Within r²SCAN, AgNpO2(SeO3) (space group P-1, no. 2) is found to have a magnetisation of 0.20 T.
Within HSE06, a Bi-on-Cu antisite (Bi_Cu) in BiCuW2O8 (space group P-1, no. 2) (remark: further charges may be stable) is found to have a transition level above valence band (+2/+1) of 1.46 eV and a transition level below conduction band (+2/+1) of 0.89 eV.
Within r²SCAN, Pt2AgGe4 (space group C2/m, no. 12) is found to have a width of hyperbolic range of 0.00 eV and a mean interband ε2 from 800 to 2500 nm of 44.
Ba2Ni(PO4)2 (space group P21/c, no. 14) was studied in r²SCAN+U, where its Neel temperature equals 3.8 K, its mean field temperature equals 6.6 K, its Curie Weiss temperature equals -7.0 K, its magnon bandwidth equals 1.8 meV, its fastest magnon speed equals 1.1 km/s and its slowest magnon speed equals 0.40 km/s.
Within r²SCAN, Nd2CoGe2 (space group C2/m, no. 12) is found to have a volume of 21.9 Å³/atom.
Within GGA-PBEsol, rock-salt InN is found to have a density of states within about 0.2 eV of the Fermi level of 0.021 states/eV per atom and an energy relative to the R3m structure of 156.9 meV/atom.
FeCo14Ni (space group Amm2) was studied in r²SCAN with spin–orbit coupling, where its magnetic anisotropy constant equals 0.015 MJ/m³, its magnetic anisotropy energy equals 0.0010 meV per magnetic atom and its spin magnetisation equals 1.93 T.
Within r²SCAN, Mg2Cd3TeS4 (space group P21, no. 4) is found to have a net magnetic moment of 0.00 μB/atom.
Diffusion of interstitial O in zinc-blende AlAs (charge state 0) was studied in r²SCAN (remark: The program warned of excitonic_instability at the lowest form or on the highest hop, so an electronic state may not be the lowest), where its migration barrier (in all three dimensions) equals 1.38 eV.
C6H12N4OS (space group P-1, no. 2) was studied in r²SCAN+rVV10, where its elastic constant (C24) equals 0.6 GPa, its elastic constant (C25) equals 0.0 GPa, its elastic constant (C26) equals -2.3 GPa, its elastic constant (C34) equals -2.2 GPa, its elastic constant (C35) equals -11.5 GPa and its elastic constant (C36) equals -3.1 GPa.
Cs2GeCl2Br2 (space group I4/mmm, no. 139) was studied in GGA-PBEsol, where its formation energy equals -1.53 eV/atom.
Within r²SCAN, Ba3FeN3 (space group P63/m) (remark: With all its spins parallel, the crystal lies 53 meV per spin above this order in r2SCAN, which is far more than in the model. So its spins don't follow the model, and none of these values can be relied on) is found to have a Curie Weiss temperature of -140 K.
Lu7BiTa8O32 (space group C2, no. 5) was studied in r²SCANh, where its formation energy equals -3.40 eV/atom.
Within r²SCAN, Cr6AlSi (space group Pm-3, no. 200) is found to have an interband ε2 (0.5 eV) of 59, an interband ε2 (0.75 eV) of 31, an interband ε2 (1 eV) of 29, an interband ε2 (1.25 eV) of 34, an interband ε2 (1.5 eV) of 34 and an interband ε2 (2 eV) of 26.
Ni3GaGe3 (space group R-3) was studied in r²SCAN, where its unscreened plasma energy of free electrons equals 4.32 eV, its least unscreened plasma energy over polarisations equals 3.99 eV, its lowest plasmon equals 17.87 eV, its sunlight absorbed by an opaque piece equals 44 %, its daylight through a 10 nm film equals 22 % and its width of hyperbolic range equals 0.00 eV.
Sn2Si3 (space group Imm2, no. 44) (external pressure of 4.5 GPa) was studied in GGA-PBEsol, where its density of states within about 0.2 eV of the Fermi level equals 0.083 states/eV per atom.
Ba2Sb2As (space group Immm) was studied in r²SCAN+rVV10, where its reflectance (450 nm) equals 48 %, its reflectance (550 nm) equals 52 %, its reflectance (633 nm) equals 52 % and its reflectance (650 nm) equals 51 %.
MgHfCoRh (space group P4mm, no. 99) was studied in r²SCAN (remark: metallic, and in good metals electrons carry most of the heat), where its bulk over shear modulus equals 1.76, its longitudinal sound speed equals 4.72 km/s, its transverse sound speed equals 2.68 km/s, its mean sound speed equals 2.98 km/s, its Debye temperature equals 356 K and its minimum lattice thermal conductivity equals 0.90 W/(m K).
Within r²SCAN+rVV10, Ba4CaLa3Te8 (space group R-3m, no. 166) is found to have an interband ε2 (3 eV) of 2.9 and an interband ε2 (5 eV) of 7.3.
RbAgPuTe3 (space group Cmcm, no. 63) was studied in r²SCAN+rVV10, where its calculated band gap equals 0.14 eV.
Within r²SCAN, SrSi(PO4)2 (space group C2/m, no. 12) is found to have an elastic constant (C46) of -12.9 GPa.
CaHf4Ge4 (space group P21/c, no. 14) was studied in r²SCAN, where its net magnetic moment equals 0.00 μB/atom.
Within LDA, Sc2Cl2I3Br (space group P1, no. 1) is found to have a volume of 31.4 Å³/atom.
PbFeP2O7 (space group P21/c, no. 14) was studied in r²SCAN+U, where its isochoric specific heat at 298 K equals 0.424 J/(g K).